## glassy Si63C23H14 (ρ = 2.222 g/cm³)
r2SCAN with HSE06's shift results
remark: a learned potential made the glass; this method failed a lab check: refractive index
n(633 nm): 3.421

## glassy 81ZnO–11.9Ga2O3–7.1In2O3 (mol%)
r2SCAN with HSE06's shift results
remark: a learned potential made the glass
n(633 nm): 2.026